Ca5VN5 [Pbcm] | r²SCAN | shear elastic modulus: 55 GPa | elastic modulus: 141 GPa
Mn6C2N [P-31m] | r²SCAN | shear elastic modulus: 94.4 GPa | elastic modulus: 240 GPa | Poisson ratio: 0.27 | crystal density: 6.64 g/cm^3 | bulk modulus B: 176 GPa | universal anisotropy: 0.05
lead titanium oxide PbTiO3 [C2/c] | r²SCAN | shear elastic modulus: 29.6 GPa | elastic modulus: 71.8 GPa | Poisson ratio: 0.21 | crystal density: 6.34 g/cm^3 | bulk modulus B: 36.0 GPa | universal anisotropy: 1.9; vs experimental value: PbTiO3 (P4mm): Young's modulus = 81 GPa (298 K), density = 7.9 g/cm³ (single crystal); PbTiO3 (tetragonal perovskite, P4mm): Poisson's ratio = 0.2, bulk modulus = 85.7 GPa (X-ray diffraction)
MnFe2Ga3 intermetallic [C2/m] | r²SCAN | shear elastic modulus: 65 GPa | elastic modulus: 166 GPa
Li3Cu2O4 [C2/m] | r²SCAN | shear elastic modulus: 41.6 GPa | elastic modulus: 105 GPa | Poisson ratio: 0.26 | crystal density: 4.04 g/cm^3 | bulk modulus B: 44.3 GPa | universal anisotropy: 4.7
lithium indium oxide LiInO2 [I41/amd] | r²SCAN | shear elastic modulus: 61.4 GPa | elastic modulus: 155 GPa | Poisson ratio: 0.26 | crystal density: 5.86 g/cm^3 | bulk modulus B: 92.3 GPa | universal anisotropy: 1.4
barium iridium palladium germanide Ba2IrPdGe [P4/nmm] | r²SCAN | shear elastic modulus: 18.0 GPa | elastic modulus: 47.6 GPa | Poisson ratio: 0.32 | crystal density: 7.35 g/cm^3 | bulk modulus B: 40.8 GPa | universal anisotropy: 3.5
CdAl4As4S [R3m] | r²SCAN | shear elastic modulus: 38.0 GPa | elastic modulus: 97.0 GPa | Poisson ratio: 0.28 | crystal density: 3.94 g/cm^3 | bulk modulus B: 72.6 GPa | universal anisotropy: 0.63
Ca6Si2NF [Fm-3m] | r²SCAN | shear elastic modulus: 47.3 GPa | elastic modulus: 111 GPa | Poisson ratio: 0.17 | crystal density: 2.53 g/cm^3 | bulk modulus B: 55.5 GPa | universal anisotropy: 0.01
Fe2CoPtN [P4/mmm] | r²SCAN | shear elastic modulus: 93.3 GPa | elastic modulus: 244 GPa | Poisson ratio: 0.31 | crystal density: 11.2 g/cm^3 | bulk modulus B: 214 GPa | universal anisotropy: 0.35
Nb3Mo3SnSi [R3] | r²SCAN | shear elastic modulus: 111 GPa | elastic modulus: 285 GPa | Poisson ratio: 0.28 | crystal density: 8.97 g/cm^3 | bulk modulus B: 213 GPa | universal anisotropy: 0.14
triclinic BiNiO3 | r2SCAN+U | shear elastic modulus: 66 GPa | elastic modulus: 170 GPa